{"formula": "tetragonal RbTcO2F4", "sg": "P-421m", "xc": "r2SCAN+rVV10", "nearest neighbours (Tc–O) [Å]": 1.67, "nearest neighbours (Tc–F) [Å]": 1.87, "nearest neighbours (Rb–F) [Å]": 2.70}
{"formula": "monoclinic AgRhBr4", "sg": "C2/m", "xc": "r2SCAN+rVV10", "nearest neighbours (Rh–Br) [Å]": 2.50, "nearest neighbours (Ag–Br) [Å]": 2.82}
{"formula": "orthorhombic Y3RuSn2", "sg": "Pnma", "xc": "r2SCAN", "nearest neighbours (Ru–Sn) [Å]": 2.71, "nearest neighbours (Y–Ru) [Å]": 2.86}
{"formula": "triclinic V2O5 (divanadium pentoxide)", "sg": "P1", "xc": "r2SCAN+rVV10", "nearest neighbours (V–O) [Å]": 1.60}